bismuth manganese selenide Bi2MnSe4 (#227) / r²SCAN+rVV10 / field gradient's asymmetry (Se): 0.00
La6NiTe5 (C2/m) / r²SCAN+rVV10 / field gradient's asymmetry (Ni): 0.08
BaSr6Zn2 intermetallic (#12) / r2SCAN meta-GGA / field gradient's asymmetry (Ba): 0.23 / field gradient's asymmetry (Zn): 0.99
Ir2HfGa intermetallic (#123) / r2SCAN meta-GGA / field gradient's asymmetry (Hf): 0.00 / field gradient Vzz (Ga): 2.47 ×10²¹ V/m² / field gradient's asymmetry (Ga): 0.00
Ba4ZnIn intermetallic (#123) / r²SCAN+rVV10 / field gradient's asymmetry (Zn): 0.00 / field gradient Vzz (In): -6.63 ×10²¹ V/m² / field gradient's asymmetry (In): 0.00 / quadrupole coupling size (In): 124 MHz / highest NQR line (In): 20.6 MHz
lead mercury protactinium bromide PbHgPaBr6 (#163) / r²SCAN+rVV10 / field gradient's asymmetry (Pb): 0.00 / field gradient Vzz (Br): -9.18 ×10²¹ V/m² / field gradient's asymmetry (Br): 0.76 / quadrupole coupling size (Br): 68.5 MHz / highest NQR line (Br): 37.4 MHz